{"formula": "triclinic Tl4Ta2S11", "sg": "P-1", "xc": "revPBE", "remark": "it relaxed far from the starting structure", "conventional cell volume [Å³]": 1159, "number of formula units Z": 2, "volume per atom [Å³]": 34.09}
{"formula": "orthorhombic PbSnSeTe", "sg": "Pmm2", "xc": "SG4", "cell volume V [Å³]": 235.6, "number of atoms in the cell": 8}
{"formula": "tetragonal Nb2S", "sg": "P4/nmm", "xc": "HSE06+D3(BJ)", "volume of the unit cell [Å³]": 94.92, "number of formula units Z": 2}
{"formula": "GeOF2", "sg": "Pnnm", "xc": "r2SCAN+rVV10", "cell volume V (Z = 4) [Å³]": 171.7}
{"formula": "tetragonal Mg6LaSc", "sg": "P4/mmm", "xc": "r2SCAN", "volume of the conventional unit cell [Å³]": 196.3, "number of atoms in the cell": 8}
{"formula": "monoclinic PbAs2O6", "sg": "C2/c", "xc": "r2SCAN", "unit cell volume [Å³]": 577.4, "number of formula units Z": 4}
{"formula": "TiAl3-type Pd3Tl", "xc": "r2SCAN", "conventional cell volume [Å³]": 132.5, "number of formula units Z": 2}
{"formula": "BeSiB2N4", "sg": "Pc", "xc": "HSE06", "volume of the unit cell [Å³]": 111.5, "number of atoms in the cell": 16}
{"formula": "Cs3AcBi2Se6", "sg": "C2/m", "xc": "r2SCAN+rVV10", "volume of the conventional unit cell [Å³]": 841.2, "number of atoms in the cell": 24}
{"formula": "InGaSb2", "sg": "Pmc21", "xc": "r2SCAN", "unit cell volume [Å³]": 255.1, "number of atoms in the cell": 8}
{"formula": "Cd4SnGe3As8", "sg": "C2", "xc": "PBEsol", "unit-cell volume [Å³]": 822.5, "number of formula units Z": 2}
{"formula": "orthorhombic WPd2Cu", "sg": "Fmmm", "xc": "MACE-MPA-0 (machine-learned potential)", "volume of the unit cell (16 atoms) [Å³]": 229.3}
{"formula": "rhombohedral La3ScO6", "sg": "R3", "xc": "PET-OMAD-S+D3(BJ) (machine-learned potential)", "unit-cell volume (hexagonal axes) [Å³]": 507.4, "number of atoms in the cell": 30, "volume per atom [Å³]": 16.91}
{"formula": "monoclinic ClF", "sg": "P21/c", "xc": "PET-OMat-S+D3(BJ) (machine-learned potential)", "remark": "doubtful: it relaxed to a cell whose proportions differ from the given one's by over 8%", "unit cell volume (Z = 4) [Å³]": 155.0}
{"formula": "CIN", "sg": "Pmmn", "xc": "rev-vdW-DF2", "volume of the unit cell [Å³]": 156.1, "number of formula units Z": 2}
{"formula": "trigonal NiZn2", "sg": "P-3m1", "xc": "r2SCAN", "cell volume (Z = 1) [Å³]": 37.66}
{"formula": "trigonal La3O8", "sg": "P-31m", "xc": "PBEsol", "unit cell volume (Z = 1) [Å³]": 183.3}
{"formula": "tetragonal BaPbF4", "sg": "P4/mmm", "xc": "r2SCAN", "conventional cell volume [Å³]": 111.1, "number of formula units Z": 1}
{"formula": "rhombohedral Ta4C3", "sg": "R3m", "xc": "PET-OMAD-S (machine-learned potential)", "unit cell volume (hexagonal axes, Z = 3) [Å³]": 253.7}
{"formula": "La4Rh3", "sg": "I-43d", "xc": "r2SCAN", "unit cell volume [Å³]": 726.3, "number of atoms in the cell": 28, "volume per atom [Å³]": 25.94}
{"formula": "orthorhombic PrLuSe3", "sg": "Cmcm", "xc": "r2SCAN+D4", "unit-cell volume [Å³]": 522.4, "number of atoms in the cell": 20}
{"formula": "monoclinic TlC2O2", "sg": "C2/m", "xc": "r2SCAN", "volume of the unit cell [Å³]": 325.2, "number of atoms in the cell": 20, "volume per atom [Å³]": 16.26}
{"formula": "Ga3In4As4Sb3", "sg": "R3m", "xc": "PBEsol", "unit cell volume (hexagonal axes, 42 atoms) [Å³]": 1192, "volume per atom [Å³]": 28.39}
{"formula": "orthorhombic Ba4CaCu2O6(CO3)", "sg": "Amm2", "xc": "r2SCAN+U+rVV10", "unit-cell volume [Å³]": 536.5, "number of atoms in the cell": 34}
{"formula": "orthorhombic NiPd2B", "sg": "Pmma", "xc": "r2SCAN", "unit cell volume (Z = 2) [Å³]": 92.48, "volume per atom [Å³]": 11.56}
{"formula": "Ti3SiRu4", "sg": "Im-3m", "xc": "PET-OMAD-S (machine-learned potential)", "unit cell volume (Z = 2) [Å³]": 217.0}
{"formula": "Hg5SSeTe3", "sg": "R3m", "xc": "SOGGA", "unit cell volume (hexagonal axes, 30 atoms) [Å³]": 934.5}
{"formula": "tetragonal Ti2IrPtNi2Tl2", "sg": "P-4m2", "xc": "HSE06", "unit cell volume [Å³]": 124.6, "number of formula units Z": 1, "volume per atom [Å³]": 15.57}
{"formula": "monoclinic Rb16Li7AgAl8H48", "sg": "C2/m", "xc": "r2SCANh", "unit cell volume [Å³]": 2358, "number of atoms in the cell": 160}
{"formula": "monoclinic MgSnGe2Sb4", "sg": "Cm", "xc": "PBE", "volume of the unit cell (16 atoms) [Å³]": 445.0}
{"formula": "monoclinic SrCa5O6", "sg": "C2/m", "xc": "PBEsol", "unit-cell volume [Å³]": 338.2, "number of atoms in the cell": 24, "volume per atom [Å³]": 14.09}
{"formula": "rhombohedral NaCa3Bi3", "sg": "R3c", "xc": "PBEsol", "unit cell volume (hexagonal axes, Z = 6) [Å³]": 1300}